Simulation summary

Formula  Symmetry  Case  Functional  Remark  Result
LiGaW2O8  P2/c  electrons  r2SCAN + spin-orbit coupling  The electrons are so heavy that they may hop rather than move in bands, which the calculation assumes  max. power factor/τ (T = 300 K) 8.2 ×10¹⁰ W/(m K² s); max. power factor/τ (T = 600 K) 9.9 ×10¹⁰ W/(m K² s); max. power factor/τ (T = 900 K) 9.8 ×10¹⁰ W/(m K² s)
Bi₄Sb₃Te(10-1)  Pm  terminated by 2 Bi over SbTe  r2SCAN+rVV10  -  work function 4.08 eV
K₂TiF₈  C2/m  -  r2SCAN  -  energy above the convex hull 24 meV/atom; cohesive energy 4.10 eV atom⁻¹; ρ_calc 2.61 g/cc
Ga₂Te₂Se  Cc  -  r2SCAN+rVV10  -  conduction-band effective mass at 17° from the normal to the (001) plane 0.21 m_e; m_e* (17° from [100]) 0.24 m_e; m_e* along b 0.34 m_e
AgAu₄Zn₂  I4/mmm  -  r2SCAN  -  imaginary part of the dielectric constant due to interband transitions at 0.5 eV 62; imaginary part of the dielectric constant due to interband transitions at 0.75 eV 83; imaginary part of the dielectric constant due to interband transitions at 1 eV 61; imaginary part of the dielectric constant due to interband transitions at 1.25 eV 34; imaginary part of the dielectric constant due to interband transitions at 1.5 eV 21; imaginary part of the dielectric constant due to interband transitions at 2 eV 9.2
GaS  P-6m2  -  r2SCAN+rVV10  -  stiffness coefficient c11 124 GPa; stiffness coefficient c12 33.5 GPa; stiffness coefficient c13 10.6 GPa; stiffness coefficient c33 34.6 GPa; stiffness coefficient c44 10.2 GPa
BaPdSb  P-6m2  -  r2SCAN+rVV10  -  principal EFG component V_zz at the Ba site -6.64 ×10²¹ V/m²; EFG asymmetry (Ba) 0.00; modulus of the barium nuclear quadrupole coupling e²Qq/h 37.9 MHz; frequency of the uppermost Ba NQR line 18.9 MHz; principal EFG component V_zz at the Pd site 5.81 ×10²¹ V/m²; EFG asymmetry (Pd) 0.00
Pb2SmAl3O8  Pn-3m  O vacancy, site 8e at 0.14 0.14 0.14  DD-RSH-CAM  The perfect crystal gains by a distortion that a defect or a carrier set off in another calculation, so it is probably unstable at 0 K, and these numbers are for the undistorted form; 4f levels left out  E(+2/+1) - E_VBM 2.58 eV; E_CBM - E(+2/+1) 2.68 eV; E(+1/0) - E_VBM 3.09 eV; E_CBM - E(+1/0) 2.16 eV; E(0/-1) - E_VBM 4.71 eV; E_CBM - E(0/-1) 0.55 eV
Ta₃VC₂Si₂  Pm  -  PBEsol  -  isotropic shear modulus μ (Hill approximation) 91.45 GPa; Hill-averaged Young's modulus 239.4 GPa; polycrystalline Poisson's ratio ν (Hill average) 0.309; v_L (polycrystal) 5.548 km/s; transverse sound velocity v_t of the polycrystalline aggregate 2.918 km/s; Debye temperature from elastic constants 412.9 K
Sc₂Mn₅AlB₂  P4/mbm  -  r2SCAN  -  principal EFG component V_zz at the Sc site 1.36 ×10²¹ V/m²; EFG asymmetry (Sc) 0.30; modulus of the scandium nuclear quadrupole coupling e²Qq/h 7.26 MHz; frequency of the uppermost Sc NQR line 1.54 MHz; principal EFG component V_zz at the Al site 0.89 ×10²¹ V/m²; EFG asymmetry (Al) 0.00
ZrCo₅NiGe₆  Cmm2  -1% biaxial strain parallel to (010)  PBEsol  -  average volume per atom 12.7 Å^3/atom
BaPt  Cmcm  -  r2SCAN  -  Ba 5d PDOS at E_F (states/eV/Ba atom) 0.047; Pt 5d PDOS at E_F (states/eV/Pt atom) 0.051